Calculated properties

According to r²SCAN+rVV10, Y₅Ru₂Te₂ (space group Cmce) has a Te 5p PDOS per atom integrated over occupied states of 4.6 and a normalized first moment of the occupied Te 5p projected density of states about E_F of -4.06 eV.

At the r²SCAN+U level, CsKNpCl₆ (space group P3̄1c) shows a Cs 5p PDOS per atom integrated over occupied states of 6.0, a mean energy of the filled cesium 5p states measured from the valence band edge of -6.29 eV, a K 3p PDOS per atom integrated over occupied states of 6.0, a mean energy of the filled potassium 3p states measured from the valence band edge of -11.98 eV, a Np 6d PDOS per atom integrated over occupied states of 2.1 and a Np 5f PDOS per atom integrated over occupied states of 3.8.